## TiN (100) [Fm$\bar{3}$m]/TiAlN$_2$ (001) [P4/mmm] [rock salt (100)] interface
r2SCAN+rVV10 results
work per unit area to separate the interface into two free surfaces: 3.88 J/m2
minimum distance across the interface d$_{min}$: 2.07 Å
work function difference (TiN minus TiAlN$_2$): 1.16 eV

## CaP$_2$Rh$_2$ (P3$_2$21, trigonal)
r2SCAN with spin–orbit coupling results
spin splitting of the valence band: 13 meV
conduction-band spin splitting Δ$_c$: 13 meV
spin-splitting parameter α of the conduction band: 0.29 eV Å

## Pr$_2$O$_2$S (praseodymium oxysulfide) (P$\bar{3}$m1, trigonal), at 600 K
r2SCAN results
lattice thermal conductivity along the a axis: 7.2 W m-1 K-1
lattice contribution to the b-axis thermal conductivity: 7.2 W m-1 K-1
phonon thermal conductivity parallel to c: 4.9 W m-1 K-1

## O$_6$Sr$_3$Ti$_2$ (Imm2, orthorhombic)
r2SCAN results
remark: the magnetic order is undecided
maximum local moment m$_{max}$: 0.13 μB
saturation magnetic polarisation J$_s$: 0.02 T
magnitude of the spin polarization at the Fermi level: 25 %
energy by which FM order is favored over the best competing order: 0.0 meV per magnetic atom

## AlCo$_2$Mn (P4/mmm, tetragonal)
r2SCAN results
saturation magnetic polarisation J$_s$: 1.05 T
spin polarization at E$_F$: 60 %
expt.: AlCo2Mn (Fm-3m): saturation magnetisation = 0.988 T (bulk)

## FeGa$_3$ (111) [P4$_2$/mnm] on top of KErTe$_2$ (0001) [R$\bar{3}$m]
r2SCAN+rVV10 with HSE06 band edges results
remark: 4f levels left out
E$_v$(FeGa$_3$) - E$_v$(KErTe$_2$): 0.09 eV
E$_c$(FeGa$_3$) - E$_c$(KErTe$_2$): -0.63 eV

## WMo2S6 (P3m1)
r2SCAN+rVV10 shifted to the HSE06 gap results
calculated optical absorption onset relative to E$_g$: 0.63 eV
photon energy hν at the 10 per micron onset of direct absorption: 2.27 eV
absorption coefficient at 589 nm from direct transitions: 1.7 per μm
ideal solar cell efficiency for a 0.5 μm thick absorber with direct absorption only: 14.1 %

## Ge$_2$IrNi (Pmn2$_1$, orthorhombic)
r2SCAN results
zz component of the Ni electric-field-gradient tensor in its principal axis system: 2.84 ×10²¹ V/m²
η$_Q$(Ni): 0.50
magnitude of the Ni quadrupole coupling constant: 11.1 MHz
highest nuclear quadrupole resonance frequency of nickel: 5.80 MHz

## Al$_6$Co$_2$Ni$_3$Ru (Pmm2, orthorhombic)
PBEsol results
average volume per atom: 11.9 Å^3/atom

## ZnInGaO$_4$ (indium gallium zinc oxide) (R3m, rhombohedral), N at an interstitial site, in the growth that favours it most
r2SCAN with HSE06 band edges results
remark: further charges may be stable
midgap formation energy: 4.52 eV

## BaFe$_3$O$_{12}$P$_3$ (Imma, orthorhombic)
r2SCAN+U and HSE06 results
frequency ω of the strongest infrared-active mode: 888 cm⁻¹
maximum IR mode intensity: 2481 km/mol
total IR intensity: 15148 km/mol
ω$_{LO}$,max: 1172 cm⁻¹

## AlAs$_2$CuNa$_2$ (Ibam, orthorhombic)
r2SCAN shifted to the HSE06 gap results
calculated optical absorption onset relative to E$_g$: 0.33 eV
photon energy hν at the 10 per micron onset of direct absorption: 2.41 eV
absorption coefficient at 589 nm from direct transitions: 3.2 per μm
ideal solar cell efficiency for a 0.5 μm thick absorber with direct absorption only: 25.0 %

## CaLa3Bi2 (P-4m2)
r2SCAN+rVV10 results
zz component of the Ca electric-field-gradient tensor in its principal axis system: -2.22 ×10²¹ V/m²
η$_Q$(Ca): 0.00
magnitude of the Ca quadrupole coupling constant: 2.19 MHz
highest nuclear quadrupole resonance frequency of calcium: 0.470 MHz
zz component of the Bi electric-field-gradient tensor in its principal axis system: -5.58 ×10²¹ V/m²
η$_Q$(Bi): 0.76

## AgGa$_2$Zr (P4/mmm, tetragonal), at 1.5 GPa
PET-MAD-S 1.6 (machine-learned potential) results
lowest zone-centre optic mode frequency (negative when imaginary): 108.2 cm⁻¹

## AgAu$_2$GeTe$_4$ (I$\bar{4}$2m, tetragonal)
r2SCAN+rVV10 results
germanium 4p occupation number per atom: 2.4
tellurium 5s occupation number per atom: 1.8
mean energy of the filled tellurium 5s states measured from the Fermi level: -11.64 eV
tellurium 5p occupation number per atom: 4.4
mean energy of the filled tellurium 5p states measured from the Fermi level: -3.15 eV

## AlS$_6$Sr$_2$U (P2$_1$/c, monoclinic)
r2SCAN results
distance to the convex hull: 46 meV/atom
cohesive energy of the solid: 4.89 eV per atom
density: 4.53 g/cm^3
formation energy per atom including spin-orbit coupling: -1.864 eV per atom

## Dy5Mg24 (I-43m)
r2SCAN results
C$_{abs}$/V of a small sphere in water (400–700 nm): 14 μm²/μm³
C$_{abs}$/V of a small sphere in water (700–1350 nm): 3.6 μm²/μm³

## Mn3Si (Pm-3n)
r2SCAN results
total magnetic moment per atom: 1.26 μB per atom

## Co(C$_2$H$_8$N$_2$)(C$_2$O$_4$) (P$\bar{1}$, triclinic)
r2SCAN+rVV10 results
average volume per atom: 8.4 Å^3/atom

## GaNOZn (Pca2$_1$, orthorhombic), Ga-site vacancy
r2SCAN with HSE06 band edges results
remark: further charges may be stable
zero-phonon line (ZPL) for electron capture at q = +3: 1.41 eV
lattice relaxation energy for electron capture by the +3 charge state: 0.85 eV
mean energy of the phonons coupled to electron capture by a center of charge +3: 46 meV
lower bound to the Huang-Rhys S factor for electron capture at a centre in charge state +3: 18.3
classical barrier for electron capture by multiphonon emission at a center of charge +3: 0.09 eV
emission peak energy for radiative electron capture in charge state +3: 0.56 eV

## Ag$_2$Al$_7$Sr$_3$ (R$\bar{3}$m, rhombohedral)
r2SCAN results
second-order elastic constant C$_{11}$: 112 GPa
second-order elastic constant C$_{12}$: 31.9 GPa
second-order elastic constant C$_{13}$: 35.8 GPa
second-order elastic constant C$_{33}$: 125 GPa
second-order elastic constant C$_{44}$: 43.3 GPa
second-order elastic constant C$_{14}$: -3.5 GPa

## Au$_4$MgY (001) (C2/m, monoclinic), terminated by half a layer of Mg, with Au beneath
r2SCAN results
E$_{surf}$: 1.06 J/m2

## Al$_5$Ir$_6$Mn (001) (Cmmm, orthorhombic), terminated by half a layer of Al, with 3 Ir beneath
r2SCAN results
E$_{surf}$: 2.81 J/m2

## Cl$_8$CrGe$_2$Na (P$\bar{1}$, triclinic)
r2SCAN+U+rVV10 results
zz component of the Na electric-field-gradient tensor in its principal axis system: -0.98 ×10²¹ V/m²
η$_Q$(Na): 0.43
magnitude of the Na quadrupole coupling constant: 2.46 MHz
highest nuclear quadrupole resonance frequency of sodium: 1.27 MHz
zz component of the Cr electric-field-gradient tensor in its principal axis system: -3.08 ×10²¹ V/m²
η$_Q$(Cr): 0.31

## Cr$_3$O$_{24}$Ta$_8$ (Pmm2, orthorhombic)
HSE06 results
calculated energy gap: 0.00 eV

## NbPSe (Immm, orthorhombic)
r2SCAN results
plasma energy ħω_p: 3.0 eV
⟨v_F²⟩^(1/2): 0.42 ×10⁶ m/s
electron–phonon coupling-weighted log-average phonon energy ħω_log: 24 meV
coupling-weighted RMS phonon energy: 28 meV
electron-phonon coupling constant λ times mean square phonon energy: 330 meV²
phonon energy at which the cumulative electron-phonon coupling λ(ω) reaches half its total: 24 meV

## Pd$_2$Te$_3$V (P2$_1$/m, monoclinic)
r2SCAN+rVV10 results
average Bader charge of Pd: -0.33 e
average Bader charge of V: 1.18 e
average Bader charge of Te: -0.18 e

## AgLaSe$_3$Sn (Pnma, orthorhombic)
r2SCAN+rVV10 results
average Bader charge of Ag: 0.22 e
average Bader charge of La: 1.84 e
average Bader charge of Sn: 0.97 e
average Bader charge of Se: -1.01 e

## BiLi$_2$PuS$_4$ (P2/m, monoclinic)
r2SCAN results
CBM effective mass: 16.00 m_0

## CeNiSi$_2$ (Cmcm, orthorhombic)
r2SCAN results
resistivity × MFP, worst axis: 40.5 ×10⁻¹⁶ Ω m²

## Ge$_2$LaPd (Cmcm, orthorhombic)
r2SCAN results
total e–ph coupling constant: 0.49
percentage of the electron-phonon coupling constant λ from the three lowest branches: 20 %
T$_c$: 0.79 K
anisotropic superconducting transition temperature: 0.86 K
McMillan T$_c$: 0.89 K
critical temperature T$_c$ estimated with the Allen–Dynes equation: 0.90 K

## BaFP (Cmcm, orthorhombic)
r2SCAN results
avg. Bader vol. (Ba): 24.6 Å^3
avg. Bader vol. (P): 27.9 Å^3
avg. Bader vol. (F): 14.8 Å^3